Calculations on LiHgZn$_2$F$_8$ (Cmmm, No. 65) with r2SCAN shifted to the HSE06 gap yield a computed excess of the optical onset over the energy gap of 0.07 eV, a direct absorption edge (α = 10 μm⁻¹) of 1.77 eV and a η$_{max}$ of an ideal 0.5 μm thick solar cell (direct transitions only) of 28.3 %. Calculations on In7As2Sb5 (R3m) with PET-MAD-S 1.6 (machine-learned potential) yield an elastic tensor component C$_{44}$ of 19.50 GPa, a VRH Poisson's ratio of 0.294, a Vickers hardness (empirical model) of 3.347 GPa, an isotropic aggregate V$_P$ of 3.679 km/s, a polycrystalline shear wave velocity of 1.987 km/s and a Debye temperature (elastic) of 205.8 K. With DD-RSH-CAM, we obtain for S vacancy in InAsS3 (Cmc21) (site 4a at 0 0.08 0.34) (remark: further charges may be stable) a (2+/0) charge transition level above the VBM of 1.20 eV, a (2+/0) charge transition level below the CBM of 0.35 eV, a (0/1−) charge transition level above the VBM of 1.29 eV, a (0/1−) charge transition level below the CBM of 0.26 eV, a (1−/2−) charge transition level above the VBM of 1.30 eV and a (1−/2−) charge transition level below the CBM of 0.25 eV. Calculations on MgSn$_4$As$_5$ (P3m1, No. 156) with HSE06 yield a computed energy band gap of 0.00 eV. Calculations on the (001) surface of BaYCuTe3 (Cmcm) (ending in half a plane of BaCuTe over Te) with r2SCAN+rVV10 yield a surface relaxation Δz of the outer Cu atoms (relative to the slab center, outward positive) of -0.54 Å, a surface relaxation Δz of the outer Ba atoms (relative to the slab center, outward positive) of -0.58 Å and a surface relaxation Δz of the outer Te atoms (relative to the slab center, outward positive) of 0.23 Å. With r2SCAN+rVV10, we obtain for C$_{10}$H$_9$BrO$_5$ (P-1, No. 2) an elastic tensor component C$_{24}$ of 1.3 GPa, an elastic tensor component C$_{25}$ of -0.8 GPa, an elastic tensor component C$_{26}$ of -1.7 GPa, an elastic tensor component C$_{34}$ of 1.9 GPa, an elastic tensor component C$_{35}$ of -6.4 GPa and an elastic tensor component C$_{36}$ of 3.2 GPa. Calculations on a neutral In monovacancy (VIn) in Pd$_4$Au$_3$In$_2$ (C2/m, No. 12) (36-atom supercell) with r2SCAN (remark: doubtful) yield an electronic density of states near the Fermi level (within about 0.4 eV) of 0.366 states/eV per atom. With r2SCAN, we obtain for K$_2$AsHF$_6$ (P1, No. 1) an average volume per atom of 17.2 Å3/atom. Calculations on In$_{16}$Ge$_{18}$Se$_{37}$S$_{29}$ glass (at.%) with r2SCAN+rVV10 (remark: a learned potential made the glass; this method failed its lab check; its conductivities tend to be low) yield a κ$_{AF}$(300 K) of 0.171 W/mK and a thermal diffusivity coefficient at 300 K of 0.124 mm²/s. With PBEsol, we obtain for Mg$_3$S$_2$Te (P6$_3$mc, No. 186) a Debye temperature (elastic) of 256.5 K. Calculations on InSnSbS (R3m) with r2SCAN+rVV10 yield an average volume per atom of 30.1 Å3/atom. Calculations on Mg$_3$CoPd$_2$In$_3$ (P-62m, No. 189) with r2SCAN yield a computed energy band gap of 0.00 eV. Calculations on silicon diselenide (100) on top of strontium zinc oxide (001) with r2SCAN+rVV10 yield an ideal work of separation (W$_{sep}$) of 0.29 J/m2, a minimum distance across the interface d$_{min}$ of 2.80 Å and a potential step due to the interface dipole of 0.04 eV. Calculations on Sb$_4$S$_3$ (R-3m, No. 166) with HSE06 yield a computed E$_g$ (with SOC) of 0.00 eV. Calculations on Zr$_2$BeP (P2$_1$/m, No. 11) with r2SCAN yield a resistivity–mean free path product along the worst axis of 28.0 ×10⁻¹⁶ Ω m². Calculations on Ti$_2$V(PO$_4$)$_3$ (R-3c, No. 167) with r2SCAN+U yield an electron band mass of 8.60 m_e. Calculations on PbPaF$_7$ (P2$_1$/m, No. 11) with r2SCAN yield a m$_e$* at 3° from [101] of 22 m_e. With r2SCAN, we obtain for Ca$_3$Si$_8$P$_{14}$ (P2$_1$/c, No. 14) an ε(0) of 13.8. Calculations on a (001)-oriented Sc$_3$TeSe surface (P2$_1$/m, No. 11) with r2SCAN yield a work function of 3.53 eV. With r2SCAN, we obtain for a (01-1)-oriented AgScCr$_2$O$_8$·2H$_2$O surface (P-1, No. 2) (top layer H, then half a plane of Ag and OH) a surface formation energy of 0.27 J/m2. With r2SCAN, we obtain for LaGaWO$_6$ (P6$_3$/m, No. 176) a net magnetization of 0.00 Bohr magnetons per atom. With r2SCAN, we obtain for Ti2NiAl (P4/mmm) a J$_s$ of 0.031 T and an electron spin polarisation at ε$_F$ of 1 %. With r2SCAN, we obtain for ZnAl$_2$SnN$_4$ (I-4, No. 82) a theoretical density of 5.168 g/cm3, an avg. NN distance r$_{NN}$ of 1.932 Å, a unit cell dimension a of 4.572 Å, a lattice constant c of 9.040 Å and an average of the 4 shortest interatomic distances from the Al site of 1.891 Å. With r2SCAN, we obtain for Li$_3$Mn$_3$Sn$_2$ (P4mm, No. 99) a bulk elastic modulus of 45 GPa. With HSE06 + spin-orbit coupling, we obtain for CoAuS$_2$ (P6$_3$/mmc, No. 194) a thermoelectric power of the undoped crystal parallel to the a axis at 600 K of -111 uV/K and a thermoelectric power of the undoped crystal parallel to the a axis at 900 K of -78 uV/K. Calculations on SrBiO(AsO$_4$) (P-1, No. 2) with r2SCAN yield an energy offset between the first and second valence bands of 0.42 eV. Calculations on a sheet of Ag$_2$CdP$_2$S$_6$ (C2/c, No. 15) (2 monolayers) with r2SCAN+D3(BJ) yield a cleavage energy E$_{cl}$ of 0.35 J/m2. Calculations on CaRh$_3$SnSi (P-6m2, No. 187) with r2SCAN yield a bulk elastic modulus of 139 GPa. Calculations on Sr$_2$GeTe$_4$ (Ama2, No. 40) with HSE06 yield a computed largest energy gap near the Fermi level of 1.334 eV and a computed occupied-unoccupied gap of 1.334 eV. With r2SCAN, we obtain for MnRh$_2$O$_5$H (P6$_3$/mmc, No. 194) a ΔE$_f$ of -1.25 eV/atom. With r2SCAN+rVV10 with HSE06 band edges, we obtain for a Ca-on-Sb antisite defect (CaSb) in CaAgSbTe$_3$ (P2$_1$/m, No. 11) (at the defect's most favorable μ limit) a defect formation energy E^f for a mid-gap Fermi level of -0.21 eV. With r2SCAN+rVV10, we obtain for NaTlBi$_2$Ti$_2$O$_8$ (P2$_1$, No. 4) a theoretical density of 7.31 g/cm3, an energy above the convex hull of competing phases of 46 meV atom⁻¹ and an E$_{coh}$ per atom of 5.14 eV/atom.